DFT results

Q: What does r2SCAN with HSE06 band edges give for Mo vacancy in scheelite-type BaMoO4 [I41/a] (in the growth that favours it most)?
A: The charge-state +3 formation energy (EF at the VB maximum) is 0.60 eV, the charge-state +2 formation energy (EF at the VB maximum) is 0.54 eV, the charge-state +1 formation energy (EF at the VB maximum) is 1.96 eV, the charge-state 0 formation energy (EF at the VB maximum) is 5.08 eV and the charge-state -1 formation energy (EF at the VB maximum) is 8.64 eV.